compound; symmetry; system; method; remark; result
YWN₃; #26; -; DFT (r2SCAN); -; "maximum longitudinal piezoelectric modulus e 3.41 C/m2; longitudinal piezoelectric d constant maximised over direction 20.7 pC/N; maximum shear piezoelectric charge constant 18.3 pC/N; hydrostatic d coefficient magnitude 14.0 pC/N; longitudinal piezoelectric g constant maximised over direction 100 mV m/N; maximum k_t² 29.2 %"
SnSi₂CGe₂; #44; -; DFT (PBEsol); -; frequency of the lowest Γ-point optical mode (negative values denote imaginary frequencies) 59.35 1/cm
YNiSiN; -; (100) surface slab, ≈7-Å-thick layer with the outermost Ni substituted by Cu, indices in the ordered crystal's lattice basis; DFT (PBEsol); -; vacuum work function 3.76 eV
InGeSbO₆; #102; -; DFT (r2SCAN); -; "highest electromechanical coupling k² in the thickness-shear mode 0.2 %; max. e31,f (clamped film) 0.17 C/m2; energy-harvesting figure of merit FOM_max 0.26 GPa"
β-SrCN2; R-3m; O on N's site; hybrid DFT (HSE06); -; "ε(+/0) − Ev 3.19 eV; donor ionization energy (+/0) 1.19 eV; acceptor ionization energy (0/-) 3.30 eV; Ec − ε(0/-) 1.08 eV"
BaAg₆Zn₆; #71; -; DFT (r2SCAN); -; "ε2 at 0.5 eV excluding the intraband (Drude) term 103; ε2 at 0.75 eV excluding the intraband (Drude) term 64; ε2 at 1 eV excluding the intraband (Drude) term 48; ε2 at 1.25 eV excluding the intraband (Drude) term 35; ε2 at 1.5 eV excluding the intraband (Drude) term 21; ε2 at 2 eV excluding the intraband (Drude) term 14"
monoclinic SrNb₂O₆; -; Cl-for-O substitution (Cl_{O}), Wyckoff position 4e at (0.25, 0.14, 0.37); r²SCAN with HSE06 band edges; further charges may be stable; spectral width of the emission at T = 300 K (h⁺ capture, initial q = 0) 0.51 eV
MgPSe₃; -; Si-for-P substitution (Si_{P}) in a sheet, 25% Si substitution; hybrid DFT (HSE06); doubtful; vacuum work function 6.72 eV